Simulation summary

We ran GGA-PBEsol on Ba2SiOSe3 (P21/m) and found that its volume of the conventional unit cell is 408.4 Å³ and its number of atoms in the cell is 14.
When CuIn3Si2 (P-1) is calculated with r2SCAN meta-GGA, the volume of the unit cell is 1606 Å³ and the number of formula units Z is 12.
When the lanthanum aluminum oxide La₃AlO (#221) is calculated with AM05, the unit-cell volume is 123.0 Å³ and the number of formula units Z is 1.
When the Mg-Hf-Pd compound MgHfPd₂ (#225) is calculated with SevenNet-0 (machine-learned potential), the unit cell volume (16 atoms) is 277.8 Å³.
We ran r2SCAN meta-GGA on KGaTe2 (I4/mcm) and found that its volume of the conventional unit cell (16 atoms) is 523.0 Å³.
When the cesium silver rhodium chloride Cs₂AgRhCl₆ (#225) is calculated with PET-MAD-S 1.6 (machine-learned potential), the unit cell volume (40 atoms) is 1061 Å³.
When Si₂S₃ (#62) is calculated with r2SCAN+rVV10, the volume of the unit cell (20 atoms) is 392.2 Å³.
We ran GGA-PBEsol on the Mn-Fe-Pd compound Mn₂FePd₃ (#47) (remark: not the ground state) and found that its cell volume V (Z = 1) is 83.55 Å³.
When the calcium gold phosphide CaAu₃P₂ (#166) is calculated with r2SCAN+rVV10, the unit cell volume (hexagonal axes, Z = 3) is 385.4 Å³.
We ran GGA-PBEsol on Pt2Mo-type VNi2 (Immm) and found that its unit cell volume is 65.94 Å³ and its number of formula units Z is 2.
When alpha-Ta₂C (#164) is calculated with GGA-PBEsol, the volume of the conventional unit cell (3 atoms) is 40.92 Å³ and the volume per atom is 13.64 Å³.
We ran r2SCAN meta-GGA on the Hf-Au-Al compound HfAuAl (#160) and found that its cell volume (hexagonal axes, 54 atoms) is 1023 Å³ and its volume per atom is 18.95 Å³.
We ran r2SCAN+rVV10 on the Pt-Tl compound PtTl₂ (#140) and found that its unit cell volume (Z = 4) is 264.5 Å³ and its volume per atom is 22.04 Å³.
We ran GGA-PBE on the Zr-Os-Al compound Zr₄Os₅Al (#166) and found that its cell volume (hexagonal axes, 30 atoms) is 509.1 Å³.
When the rubidium palladium iodide Rb₂PdI₄ (#123) is calculated with r2SCAN+rVV10, the conventional cell volume is 307.7 Å³ and the number of atoms in the cell is 7.
When Hg₄Mg₂Se₃S₃ (#1) is calculated with GGA-PBEsol (remark: doubtful: it relaxed to a cell whose proportions differ from the given one's by over 8%), the unit cell volume (Z = 1) is 312.2 Å³ and the volume per atom is 26.02 Å³.